Computed values

crystal	symmetry	functional	result
AsIn3P2	P3m1, trigonal	PET-OMat-S (machine-learned potential)	cell volume V 164.9 Å³; number of atoms in the cell 6
Al2La	Imma, orthorhombic	r2SCAN	cell volume V (Z = 4) 289.0 Å³
Ca2SSe5Zr2	Amm2, orthorhombic	SevenNet-l3i5 (machine-learned potential)	cell volume V (20 atoms) 566.1 Å³; volume per atom 28.31 Å³
Cu2O4Sr	I41/a, tetragonal	PBEsol+D3(BJ)	cell volume V 326.9 Å³; number of formula units Z 4; volume per atom 11.68 Å³
FeNiPt6	I4/mmm, tetragonal	SevenNet-0 (machine-learned potential)	cell volume V (16 atoms) 232.1 Å³
O6PbSrTi2	Imm2, orthorhombic	PBEsol	cell volume V (Z = 2) 241.4 Å³
Al2CoIr	P4/mmm, tetragonal	PBEsol	cell volume V (4 atoms) 49.40 Å³; volume per atom 12.35 Å³
ZnC4O4·2H2O	C2/c, monoclinic	r2SCAN+rVV10	cell volume V (Z = 4) 583.8 Å³
NbSe5V	P4/nmm, tetragonal	PET-MAD-S 1.6 (machine-learned potential)	cell volume V (14 atoms) 404.7 Å³
SSe2Sn2Te	P2/m, monoclinic	PET-OMat-S+D3(BJ) (machine-learned potential)	cell volume V 313.3 Å³; number of atoms in the cell 12
AlIn2Sb3	P3m1, trigonal	PBE	cell volume V 411.8 Å³; number of atoms in the cell 12
AlCuSTe	I212121, orthorhombic	HSE06	cell volume V 366.9 Å³; number of formula units Z 4; volume per atom 22.93 Å³
LaGa6	Pm-3m	LDA	cell volume V 191.6 Å³; number of formula units Z 1
AlCNTi3	P-3m1, trigonal	PBEsol	cell volume V (Z = 2) 144.8 Å³
SnBi8Se	R3m	r2SCAN+rVV10	cell volume V (hexagonal axes) 1017 Å³; number of atoms in the cell 30; volume per atom 33.90 Å³
CdI2-type Te2V	-	PBE+D3(BJ)	cell volume V 70.30 Å³; number of formula units Z 1
GeSiO4	C2221	r2SCAN	cell volume V 344.0 Å³; number of formula units Z 4; volume per atom 14.33 Å³
GeLi2Mg	F-43m, cubic	r2SCAN	cell volume V (16 atoms) 262.4 Å³; volume per atom 16.40 Å³
Lu3TaN4	Cmmm	optB88-vdW	cell volume V 199.2 Å³; number of formula units Z 2; volume per atom 12.45 Å³
scheelite-type O4PbW	-	PBE	cell volume V (24 atoms) 379.0 Å³
CoHfRh2	P4/mmm, tetragonal	HSE06	cell volume V (Z = 1) 59.26 Å³; volume per atom 14.81 Å³
AlRh2Zr	I4/mmm, tetragonal	r2SCAN	cell volume V (Z = 2) 124.6 Å³
N8Na4U3Zn	R-3m, rhombohedral	r2SCAN	cell volume V (hexagonal axes, 48 atoms) 675.4 Å³
C11b Cr2Al	I4/mmm	r2SCAN	cell volume V (Z = 2) 74.10 Å³
luzonite-type As4GaIn3	P-43m, cubic	PBE	cell volume V 227.4 Å³; number of formula units Z 1; volume per atom 28.42 Å³
SrMgS2O8	R-3	LDA	cell volume V (hexagonal axes) 393.3 Å³; number of atoms in the cell 36
Br3Cs3I6Sb2	P-3m1, trigonal	r2SCAN+rVV10	cell volume V 589.8 Å³; number of atoms in the cell 14
BePtZn	F-43m, cubic	r2SCAN	cell volume V 181.6 Å³; number of atoms in the cell 12
Pb2HfTiO6	Fm-3m	SevenNet-l3i5 (machine-learned potential)	cell volume V (40 atoms) 535.1 Å³
NbO4Y	I41/amd, tetragonal	HSE06	cell volume V 348.2 Å³; number of formula units Z 4
GdLaO3	P3m1, trigonal	r2SCAN	cell volume V 76.60 Å³; number of atoms in the cell 5
Ga2O5Zn2	R3m, rhombohedral	PBEsol	cell volume V (hexagonal axes, 27 atoms) 296.0 Å³